DFT results

crystal  space group  functional  result
Y2Sc2O  No. 123  r2SCAN meta-GGA  closest Sc–O contact distance 2.11 Å; closest Y–O contact distance 2.54 Å; closest Y–Sc contact distance 3.31 Å
La3AuC  No. 11  r2SCAN meta-GGA  closest La–C contact distance 2.55 Å; closest La–Au contact distance 3.11 Å